r²SCAN with spin–orbit coupling gives holes in SrBPO5 (space group P3121) a S at carrier concentration 1e+18 cm⁻³ and T = 600 K of 717 uV/K, a S at carrier concentration 1e+19 cm⁻³ and T = 600 K of 518 uV/K, a S at carrier concentration 1e+20 cm⁻³ and T = 600 K of 321 uV/K and a S at carrier concentration 1e+21 cm⁻³ and T = 600 K of 121 uV/K.
r2SCAN meta-GGA gives LaPtZn$_{2}$Ga (space group Imm2, no. 44) an elastic modulus c$_{44}$ of 41.1 GPa, an elastic modulus c$_{55}$ of 34.5 GPa and an elastic modulus c$_{66}$ of 9.0 GPa.
r2SCAN meta-GGA predicts that CaOs2O6 (space group P-31m) has an in-plane (ab) hole effective mass of 2.3 m₀ and a m$_{h}$* (∥ c) of 4.6 m₀.
r²SCAN+rVV10 gives Os(0001) on Si3N4(0001) (β-silicon nitride structure) (remark: this method failed its lab check) a W$_{sep}$ of 3.17 J m-2, an adhesion work (no more than twice the surface energy of the metal) of 3.17 J m-2 and a Young–Dupré contact angle of 98 degrees.